r2SCAN+rVV10 gives AlCdSSb [R3m, rhombohedral] a mass density of 4.51 g/cc, a decomposition energy ΔEd (compound minus competing phases) of 37 meV/atom and an energy of cohesion of 3.28 eV/atom.

r2SCAN+rVV10 predicts that a-Hf–Sc–Zr–O (26.1 at.% Hf, 6.2 at.% Sc, 2.1 at.% Zr and 65.6 at.% O) (remark: a learned potential made the glass) has a ρ of 8.514 g/cc, a tensile modulus of 143.883 GPa, an avg. CN of cations of 6.461, a mean bond length of 2.114 Å and a ΔEf of -3.741 eV/atom.

DFT-r2SCAN gives amorphous FeZrB alloy (atomic ratio Fe:Zr:B = 71:11:18) (remark: a learned potential made the glass) a ρ of 7.245 g/cc and a ΔEf of -0.009 eV/atom.

DFT-r2SCAN predicts that double perovskite Ba2MoO6Zn has a mass density of 6.62 g/cc, a decomposition energy ΔEd (compound minus competing phases) of -7 meV/atom and an energy of cohesion of 5.40 eV/atom.

r2SCAN+rVV10 predicts that a-Ta–Nb–O (22.6 at.% Ta, 6 at.% Nb and 71.4 at.% O) (remark: a learned potential made the glass) has a ρ of 6.627 g/cc, a tensile modulus of 89.496 GPa, an avg. CN of cations of 5.560, a mean bond length of 1.951 Å and a ΔEf of -2.991 eV/atom.

r2SCAN+rVV10 gives a-InGeTeSe (atomic ratio In:Ge:Te:Se = 7:45:18:30) (remark: a learned potential made the glass) a ρ of 5.258 g/cc, a tensile modulus of 31.6 GPa, an average number of nearest neighbors per atom of 3.20, a mean bond length of 2.609 Å and a ΔEf of -0.0979 eV/atom.

r2SCAN+rVV10 gives a-SbTeSe (atomic ratio Sb:Te:Se = 25:38:37) (remark: a learned potential made the glass) a ρ of 5.45 g/cc.

rVV10 predicts that C4H6AuF6N2P [Pa-3, cubic] (ε_[110] = +1%, uniaxial) has a mass density of 3.062 g/cc, a ⟨dNN⟩ of 1.346 Å, a minimum first-shell distance around P of 1.648 Å, a distance from phosphorus to the furthest atom in its first coordination sphere of 1.648 Å and a strain averaged over the two transverse directions of -0.268 %.